First-principles data

We ran r²SCAN on orthorhombic TaCo3Zn2 [Cmmm, no. 65] and found that its energy above hull is 43 meV/atom, its cohesive energy is 4.30 eV/atom, its states at Fermi level is 0.30 per eV per atom, its unenhanced Sommerfeld coefficient is 4.26 mJ/(mol K²), its density is 10.78 g/cm³ and its formation energy with spin-orbit coupling is -0.123 eV/atom.
We ran r²SCAN on hexagonal Y3NiIn5 [P-62m, no. 189] and found that its energy above hull is 0.0 meV/atom, its cohesive energy is 3.83 eV/atom, its states at Fermi level is 0.29 per eV per atom, its unenhanced Sommerfeld coefficient is 6.03 mJ/(mol K²) and its density is 7.07 g/cm³.
We ran r²SCAN on tetragonal Ta5GeSi2 [I4/mcm, no. 140] and found that its energy above hull is 0.0 meV/atom, its cohesive energy is 7.23 eV/atom, its states at Fermi level is 0.35 per eV per atom, its unenhanced Sommerfeld coefficient is 6.64 mJ/(mol K²), its density is 13.41 g/cm³ and its formation energy with spin-orbit coupling is -0.616 eV/atom.
We ran r²SCAN on Ba2Pt3AgGe4 [P-4m2] and found that its energy above hull is 60 meV/atom, its cohesive energy is 4.64 eV/atom, its states at Fermi level is 0.50 per eV per atom, its unenhanced Sommerfeld coefficient is 11.7 mJ/(mol K²), its density is 9.83 g/cm³ and its formation energy with spin-orbit coupling is -0.674 eV/atom.